{"formula": "CoAl₂Cr₃S₈", "sg": "R3m, rhombohedral", "xc": "r²SCAN", "B/G": 2.08, "P-wave velocity VP [km s⁻¹]": 6.66, "transverse elastic wave velocity vt [km s⁻¹]": 3.61, "vm [km s⁻¹]": 4.02, "T_Debye [K]": 461, "minimal lattice thermal conductivity (k_min) [W m-1 K-1]": 1.1}
{"formula": "Zr3Co8Pt", "sg": "R3m", "xc": "r²SCAN", "remark": "metallic, and in good metals electrons carry most of the heat", "B/G": 2.95, "P-wave velocity VP [km s⁻¹]": 5.17, "transverse elastic wave velocity vt [km s⁻¹]": 2.50, "vm [km s⁻¹]": 2.81, "T_Debye [K]": 350, "minimal lattice thermal conductivity (k_min) [W m-1 K-1]": 0.99}
{"formula": "Ca3Mn2Si4O14", "sg": "C2/c", "xc": "r2SCAN+U", "B/G": 2.55, "P-wave velocity VP [km s⁻¹]": 6.58, "transverse elastic wave velocity vt [km s⁻¹]": 3.34, "vm [km s⁻¹]": 3.75, "T_Debye [K]": 489, "minimal lattice thermal conductivity (k_min) [W m-1 K-1]": 1.4}
{"formula": "Mg2PtAu4", "sg": "I4/mmm", "xc": "r²SCAN", "remark": "metallic, and in good metals electrons carry most of the heat", "B/G": 2.74, "P-wave velocity VP [km s⁻¹]": 3.72, "transverse elastic wave velocity vt [km s⁻¹]": 1.84, "vm [km s⁻¹]": 2.07, "T_Debye [K]": 234, "minimal lattice thermal conductivity (k_min) [W m-1 K-1]": 0.60}
{"formula": "Ca4InGe3", "sg": "Pmm2", "xc": "r²SCAN", "remark": "metallic, and in good metals electrons carry most of the heat", "B/G": 1.36, "P-wave velocity VP [km s⁻¹]": 4.89, "transverse elastic wave velocity vt [km s⁻¹]": 2.98, "vm [km s⁻¹]": 3.29, "T_Debye [K]": 330, "minimal lattice thermal conductivity (k_min) [W m-1 K-1]": 0.68}
{"formula": "YCuGa₂", "sg": "Cmcm, orthorhombic", "xc": "r²SCAN", "remark": "metallic, and in good metals electrons carry most of the heat", "B/G": 2.09, "P-wave velocity VP [km s⁻¹]": 4.84, "transverse elastic wave velocity vt [km s⁻¹]": 2.62, "vm [km s⁻¹]": 2.92, "T_Debye [K]": 330, "minimal lattice thermal conductivity (k_min) [W m-1 K-1]": 0.81}
{"formula": "NbV₆Sn₆", "sg": "P6/mmm, hexagonal", "xc": "r²SCAN", "remark": "metallic, and in good metals electrons carry most of the heat", "B/G": 1.32, "P-wave velocity VP [km s⁻¹]": 5.37, "transverse elastic wave velocity vt [km s⁻¹]": 3.29, "vm [km s⁻¹]": 3.63, "T_Debye [K]": 412, "minimal lattice thermal conductivity (k_min) [W m-1 K-1]": 0.96}
{"formula": "Ba₅Sr₄Ca₃", "sg": "P1̄, triclinic", "xc": "r²SCAN", "remark": "metallic, and in good metals electrons carry most of the heat", "B/G": 1.76, "P-wave velocity VP [km s⁻¹]": 2.63, "transverse elastic wave velocity vt [km s⁻¹]": 1.50, "vm [km s⁻¹]": 1.66, "T_Debye [K]": 128, "minimal lattice thermal conductivity (k_min) [W m-1 K-1]": 0.21}
{"formula": "Zr₅Sb₃Se", "sg": "P6₃/mcm, hexagonal", "xc": "r²SCAN", "remark": "metallic, and in good metals electrons carry most of the heat", "B/G": 2.33, "P-wave velocity VP [km s⁻¹]": 4.91, "transverse elastic wave velocity vt [km s⁻¹]": 2.56, "vm [km s⁻¹]": 2.87, "T_Debye [K]": 307, "minimal lattice thermal conductivity (k_min) [W m-1 K-1]": 0.72}
{"formula": "SrSnSe₃", "sg": "Pnma, orthorhombic", "xc": "r2SCAN+rVV10", "B/G": 1.93, "P-wave velocity VP [km s⁻¹]": 3.94, "transverse elastic wave velocity vt [km s⁻¹]": 2.18, "vm [km s⁻¹]": 2.43, "T_Debye [K]": 245, "minimal lattice thermal conductivity (k_min) [W m-1 K-1]": 0.53}
{"formula": "C₁₀H₂₂Br₂N₂", "sg": "C2/c, monoclinic", "xc": "r2SCAN+rVV10", "B/G": 2.71, "P-wave velocity VP [km s⁻¹]": 3.38, "transverse elastic wave velocity vt [km s⁻¹]": 1.68, "vm [km s⁻¹]": 1.89, "T_Debye [K]": 269, "minimal lattice thermal conductivity (k_min) [W m-1 K-1]": 0.86}
{"formula": "BiCoO₃", "sg": "Pnma, orthorhombic", "xc": "r2SCAN+U", "B/G": 2.39, "P-wave velocity VP [km s⁻¹]": 5.36, "transverse elastic wave velocity vt [km s⁻¹]": 2.78, "vm [km s⁻¹]": 3.11, "T_Debye [K]": 407, "minimal lattice thermal conductivity (k_min) [W m-1 K-1]": 1.2}